Calculated properties

V(O) in In₆TeO₁₂ [R-3] (18f site at (0.02, 0.22, 0.4)) was studied in DD-RSH-CAM (remark: further charges may be stable), where its transition level above valence band (+2/0) equals 3.59 eV and its transition level below conduction band (+2/0) equals 0.35 eV.
V(N) in Hf₃O₃N₂ [Cm] (Wyckoff site 2a, x = 0.82, y = 0, z = 0.06) was studied in DD-RSH-CAM (remark: further charges may be stable), where its transition level above valence band (+3/+2) equals 2.28 eV, its transition level below conduction band (+3/+2) equals 3.08 eV, its transition level above valence band (+2/+1) equals 2.97 eV, its transition level below conduction band (+2/+1) equals 2.40 eV, its transition level above valence band (+1/0) equals 4.51 eV and its transition level below conduction band (+1/0) equals 0.85 eV.
Within r2SCAN with HSE06 band edges, F on O's site in Sr6YAl(BO3)6 [R-3] (site 18f at 0.01 0.26 0.2) (remark: further charges may be stable) is found to have a transition level above valence band (+1/-1) of 5.18 eV and a transition level below conduction band (+1/-1) of 1.64 eV.
Pb(Bi) in tetragonal zircon BiVO₄ [I4₁/amd] was studied in r2SCAN with HSE06 band edges, where its transition level above valence band (+1/-1) equals 1.00 eV and its transition level below conduction band (+1/-1) equals 2.74 eV.
Pt(Si) in β-Si₃N₄ was studied in r2SCAN with HSE06 band edges, where its transition level above valence band (-1/-2) equals 3.40 eV, its transition level below conduction band (-1/-2) equals 2.37 eV, its transition level above valence band (-2/-3) equals 3.61 eV, its transition level below conduction band (-2/-3) equals 2.16 eV, its transition level above valence band (-3/-4) equals 4.37 eV and its transition level below conduction band (-3/-4) equals 1.40 eV.
Within HSE06, interstitial Mg in amorphous Ga2O3 (mean over sites) (remark: this method failed its lab check; a learned potential made the glass; the carrier often lies away from the defect; often metastable) is found to have a transition level above valence band (+2/0) of 3.70 eV and a transition level below conduction band (+2/0) of 0.05 eV.
A nearest-neighbor C(O)–Ti(Hf) pair in monoclinic HfO₂ [P2₁/c] was studied in PBE0 (remark: some electrons of C_O–Ti_Hf(-3) may be the host's own), where its transition level above valence band (-2/-3) equals 5.40 eV.
Al(Si) in anorthite (CaAl₂Si₂O₈) [P-1] (atomic position 2i: 0.4, 0.76, 0.45) was studied in r2SCAN with HSE06 band edges, where its transition level above valence band (0/-1) equals 1.43 eV and its transition level below conduction band (0/-1) equals 5.30 eV.
Within HSE06, V(S) in LaPS [Pnma] (Wyck. 4c, x/a = 0.01, y/b = 0.25, z/c = 0.31) is found to have a transition level above valence band (+2/+1) of 0.67 eV, a transition level below conduction band (+2/+1) of 0.07 eV, a transition level above valence band (+1/0) of 0.72 eV and a transition level below conduction band (+1/0) of 0.02 eV.
Te(Al) in a-La₀.₂Al₀.₂O₀.₆ (arithmetic mean over sites) was studied in HSE06 (remark: this method failed its lab check; a learned potential made the glass), where its transition level above valence band (+3/+2) equals 2.23 eV, its transition level below conduction band (+3/+2) equals 3.04 eV, its transition level above valence band (+2/+1) equals 0.99 eV, its transition level below conduction band (+2/+1) equals 4.28 eV, its transition level above valence band (+1/0) equals 3.61 eV and its transition level below conduction band (+1/0) equals 1.66 eV.
N(O) in SrHfSi₃O₉ [P-6c2] (Wyck. 6k, x/a = 0.42, y/b = 0.29, z/c = 0.25) was studied in DD-RSH-CAM, where its transition level above valence band (0/-1) equals 4.54 eV and its transition level below conduction band (0/-1) equals 4.40 eV.
Within HSE06, Bi on Al's site in amorphous HfAl2O5 (mean over sites) (remark: this method failed its lab check; a learned potential made the glass) is found to have a transition level above valence band (+2/+1) of 1.73 eV, a transition level below conduction band (+2/+1) of 4.00 eV, a transition level above valence band (+1/0) of 1.62 eV, a transition level below conduction band (+1/0) of 4.11 eV, a transition level above valence band (0/-1) of 4.57 eV and a transition level below conduction band (0/-1) of 1.16 eV.
Hᵢ in CaAg₂SiSe₄ [I222] was studied in r2SCAN+rVV10 with HSE06 band edges, where its transition level above valence band (0/-1) equals 0.02 eV and its transition level below conduction band (0/-1) equals 0.78 eV.
Within HSE06, interstitial H in Ba2CaF6 [Immm] is found to have a transition level above valence band (+1/-1) of 5.86 eV and a transition level below conduction band (+1/-1) of 2.80 eV.
Nb on W's site in WSb2O6 [P-1] (site 2i at 0.27 0.77 -0.0) was studied in DD-RSH-CAM (remark: further charges may be stable), where its transition level above valence band (0/-1) equals 0.69 eV and its transition level below conduction band (0/-1) equals 2.29 eV.
Within r2SCAN with HSE06 band edges, In(Cd) in Li₂CdSiS₄ [Pmn2₁] is found to have a transition level above valence band (+1/0) of 2.83 eV, a transition level below conduction band (+1/0) of 1.03 eV, a transition level above valence band (0/-1) of 2.93 eV and a transition level below conduction band (0/-1) of 0.93 eV.
Hᵢ in BaHI₃O₉ [P2₁/c] was studied in r2SCAN with HSE06 band edges, where its transition level above valence band (+1/-1) equals 2.92 eV and its transition level below conduction band (+1/-1) equals 1.82 eV.
Nb(Hf) in Er₂HfS₅ [Pnma] was studied in r2SCAN with HSE06 band edges (remark: 4f levels left out), where its transition level above valence band (+1/0) equals 1.29 eV and its transition level below conduction band (+1/0) equals 0.79 eV.
V(Be) in BeCN₂ [I-42d] was studied in r2SCAN with HSE06 band edges, where its transition level above valence band (-1/-2) equals 2.39 eV and its transition level below conduction band (-1/-2) equals 3.41 eV.
Hᵢ in CaP₂O₆ [Cc] was studied in r2SCAN with HSE06 band edges, where its transition level above valence band (+1/-1) equals 4.47 eV and its transition level below conduction band (+1/-1) equals 3.22 eV.
Within r2SCAN with HSE06 band edges, V(Y) in spinel Y₂MgS₄ (remark: further charges may be stable) is found to have a transition level above valence band (+3/+1) of 0.52 eV and a transition level below conduction band (+3/+1) of 2.26 eV.
Hᵢ in ZnZrNb₂O₈ [P2] was studied in HSE06, where its transition level above valence band (+1/0) equals 4.26 eV, its transition level below conduction band (+1/0) equals 0.60 eV, its transition level above valence band (0/-1) equals 4.52 eV and its transition level below conduction band (0/-1) equals 0.33 eV.
Within r2SCAN with HSE06 band edges, F(S) in hexagonal Ga₂S₃ (Wyckoff site 6a, x = 0.01, y = 0.67, z = 0.71) is found to have a transition level above valence band (+1/-1) of 1.87 eV and a transition level below conduction band (+1/-1) of 1.05 eV.
Li(Zn) in Zn₂TeSe [P-4m2] was studied in DD-RSH-CAM, where its transition level above valence band (0/-1) equals 0.07 eV and its transition level below conduction band (0/-1) equals 2.36 eV.